Calculated properties

Formula & Space group & Theory & Shear modulus G [GPa] & Modulus of elasticity in tension [GPa] & Poisson's ratio & ρ$_{calc}$ [g/cm3] & Bulk modulus −V(∂P/∂V) [GPa] & A$_U$ \\
\hline
SrPd$_2$Ga$_3$ & Cmcm, orthorhombic & r2SCAN & 25.0 & 68.4 & 0.37 & 7.35 & 83.4 & 2.2 \\